We ran r²SCAN on CaIn2O4 in Fd-3m (for T = 300 K) and found that its frequency at which the normalised accumulated lattice thermal conductivity for 100 nm crystallites reaches 50% is 74 1/cm and its frequency at which the normalised accumulated lattice thermal conductivity for 100 nm crystallites reaches 90% is 219 1/cm.

When Na3Mn(BO3)(PO4) in P21/m is calculated with r²SCAN+U, the Mn 3d orbital occupancy per atom is 4.9, the barycentre of the filled part of the Mn 3d band referenced to the valence band edge E_v is -3.21 eV, the B 2p orbital occupancy per atom is 1.1, the barycentre of the filled part of the B 2p band referenced to the valence band edge E_v is -4.25 eV, the P 3p orbital occupancy per atom is 1.1 and the barycentre of the filled part of the P 3p band referenced to the valence band edge E_v is -5.63 eV.

We ran r²SCAN on TiCoAl5 in P4/mmm and found that its compression modulus is 124 GPa.

When the lanthanum–indium complex (LaHf–InHf) in baddeleyite-type HfO2 is calculated with HSE, the total spin moment for q = -2 is 0 μ_B.

We ran r²SCAN on Hf5MoN6 in C2/m and found that its density of states at the Fermi level is 0.37 per eV per atom.

When Li3Sc(BO3)2 in P21/c is calculated with r²SCAN shifted to the HSE06 gap, the refractive index in the long-wavelength limit is 1.67, the ε_∞ is 2.80, the n(589 nm) is 1.69, the long-wavelength refractive-index anisotropy is 0.033, the birefringence at a wavelength of 589 nm is 0.034 and the Abbe number is 58.

We ran r²SCAN on AcUN3 in Pm-3m and found that its hull distance is 52 meV atom⁻¹, its energy of cohesion is 6.28 eV atom⁻¹, its crystal density is 10.53 g/cm^3 and its ΔE_f with SOC is -1.645 eV atom⁻¹.

When Ta3Cr8Ga in P3m1 is calculated with r²SCAN (remark: metallic, and in good metals electrons carry most of the heat), the K/G is 2.68, the longitudinal acoustic velocity is 5.85 km s⁻¹, the transverse acoustic velocity is 2.92 km s⁻¹, the v_m is 3.28 km s⁻¹, the θ_Debye is 411 K and the κ_L,min is 1.2 W/mK.